First-principles data

DFT-r2SCAN run on Na2MoF8 (space group P1) finished: volume of the unit cell (Z = 1) = 139.5 Å³
DFT-r2SCAN run on CuSi (space group Pm-3m) finished: volume of the unit cell = 26.37 Å³, number of formula units Z = 1, volume per atom = 13.18 Å³